Computed values

When the Mössbauer hyperfine parameters of 193Ir in Mn3Ir [P4/mmm, no. 123] is calculated with DFT (r2SCAN), the δ(Ir) relative to metallic Ir is 0.20 mm/s.
We ran DFT (r2SCAN) on Pd2In [R3m, no. 160] (remark: doubtful) and found that its average vF is 6.688 10⁵ m/s.
When CuAu2GeP2 [Cmmm, no. 65] is calculated with r2SCAN+rVV10, the ΔEf is 0.03 eV/atom.
When a (001)-oriented surface of Ca3Fe4V6O24 [P-1, no. 2] is calculated with r2SCAN+U, the surface ionisation energy is 6.94 eV.
We ran DFT (r2SCAN) on LaIn2Ga [P4/mmm, no. 123] and found that its CIE L* is 89, its CIELAB a* (+ red, − green) is -1, its CIELAB b* (+ yellow, − blue) is 2 and its C* is 2.
We ran DFT (r2SCAN) on AgMgZnF6 [C2/c, no. 15] and found that its mean atomic volume is 12.5 Å³/atom.
When SrMgF4 [Cmc21] is calculated with DFT (r2SCAN), the αe is 5.37, the polaron binding energy for electrons is 238 meV, the polaron mass for electrons is 2.8 mₑ and the mean polar LO phonon energy is 41 meV.
We ran DFT (r2SCAN) on AuSnSe2 [R-3m, no. 166] and found that its real part of the dielectric constant at a wavelength of 633 nm is 4.3 and its Im(ε) at 633 nm is 14.
We ran DFT-PBEsol on Cs3KAu2P2 [Pm, no. 6] (remark: doubtful) and found that its static dielectric constant is 15.3.
We ran r2SCAN+U on CaNiSbO(PO4)2 [Pnma] and found that its energy separation to the next valence band of the same spin is 0.00 eV.
We ran hybrid DFT (HSE06) on Cs5PdAs2 [P63/mmc, no. 194] and found that its largest sphere-integrated Pd moment magnitude is 0.26 μ_B and its largest sphere-integrated As moment magnitude is 0.14 μ_B.
We ran DFT (r2SCAN) on Ba3Au2Al9 [Immm, no. 71] and found that its Ba 5p PDOS per atom integrated over occupied states is 5.9, its occupied Ba 5p band center relative to the Fermi level is -13.86 eV, its Au 5d PDOS per atom integrated over occupied states is 9.6, its occupied Au 5d band center relative to the Fermi level is -5.85 eV, its Al 3p PDOS per atom integrated over occupied states is 2.5 and its occupied Al 3p band center relative to the Fermi level is -3.16 eV.
We ran r2SCAN+U on NiRhF6 [R-3, no. 148] (at 300 K) and found that its frequency at 50% cumulative lattice thermal conductivity for 100 nm grains is 80 1/cm and its frequency at 90% cumulative lattice thermal conductivity for 100 nm grains is 194 1/cm.
We ran r2SCAN+rVV10 on C12H14N2O3S [P-1, no. 2] and found that its Vzz(S) is 5.97 ×10²¹ V/m², its S-site field-gradient asymmetry parameter is 0.61, its magnitude of e²qQ/h at the S site is 10.0 MHz and its max. NQR freq. (S) is 5.31 MHz.
When bixbyite lutetium(III) oxide is calculated with DFT (r2SCAN), the B/G is 2.18, the speed of longitudinal sound waves is 5.26 km s⁻¹, the transverse sound velocity is 2.80 km s⁻¹, the mean sound speed is 3.13 km s⁻¹, the Debye characteristic temperature is 388 K and the glass limit of κ_lat is 1.0 W m⁻¹ K⁻¹. In the lab, it shows a longitudinal speed of sound of 5.073 km/s (Mn2O3 type, polycrystal, 293 K, 96% dense, resonance), a transverse speed of sound of 2.772 km/s (Mn2O3 type, polycrystal, 293 K, 96% dense, resonance) and a Debye temperature of 376.1 K (Mn2O3 type, polycrystal, 293 K, from elastic constants, 96% dense).
We ran r2SCAN+rVV10 on C2H3N3OS [P-1, no. 2] and found that its energy above hull (E_hull) is 181 meV per atom, its crystal binding energy relative to isolated atoms is 4.50 eV/atom and its volumetric mass density is 1.84 g cm⁻³.
We ran DFT (r2SCAN) on a (100)-oriented surface of TaRuRhZn [F-43m, no. 216] (outermost layer TaZn, subsurface RuRh and, on the other side, outermost layer RuRh, subsurface TaZn) and found that its mean surface energy γ is 3.14 J/m2 and its mean tensile surface stress τ (in-plane average) is 3.4 N/m.
We ran SevenNet-0 (machine-learned potential) on a neutral vacant rhodium site (site 1 of 4) in Rh9Co2Zn [P4/mmm, no. 123] (48-atom cell, from the pure elements) and found that its formation energy is 1.27 eV.
When PdInBi [F-43m, no. 216] is calculated with DFT (r2SCAN), the CIE L* is 85, the CIELAB a* (+ red, − green) is -3, the CIELAB b* (+ yellow, − blue) is 7 and the C* is 8.
When La5Rh2Sb [I4/mcm, no. 140] is calculated with DFT (r2SCAN), the average Bader volume per La atom is 26.1 Å³, the average Bader volume per Rh atom is 29.8 Å³ and the average Bader volume per Sb atom is 41.7 Å³.
We ran DFT (r2SCAN) on Cd substituting for Zn in BaIrZnIn [R3m] (1 in 8) and found that its lattice parameter a is 4.491 Å, its c is 18.15 Å, its average distance from the dopant site to its 6 nearest neighbors is 2.827 Å and its relative change in mean atomic volume is 0.998 %.
We ran r2SCAN+U on SrCuZn2F8 [Cmmm, no. 65] and found that its minimum Cu–F interatomic distance is 1.94 Å, its minimum Zn–F interatomic distance is 2.02 Å and its minimum Sr–F interatomic distance is 2.35 Å.
When cubic ZnS(110) grown on orthorhombic BaSiO3(001) is calculated with r2SCAN+rVV10 with HSE06 band edges, the valence band offset of ZnS with respect to BaSiO3 is 1.93 eV and the conduction band offset of ZnS with respect to BaSiO3 is -1.12 eV.
When LiZr2N3 [Cmcm, no. 63] is calculated with AMSET without the carriers' screening of phonons (r2SCAN's bands fitted to HSE06's, with spin-orbit coupling), the polar optical phonon (POP) fraction of intrinsic hole scattering at 600 K is 92 %, the ratio of the maximum p-type power factor along the best axis to the worst-axis power factor at the same carrier concentration (AMSET, 600 K) is 5.8, the AMSET best-axis power factor S²σ at optimal hole doping at 600 K is 22.5 μW/(cm K²), the p-type conductivity at p = 10¹⁹ cm⁻³ and 600 K (AMSET) is 53 S/cm and the AMSET-calculated mobility at 600 K for a hole concentration of 10¹⁹ cm⁻³ is 33 cm2/V·s.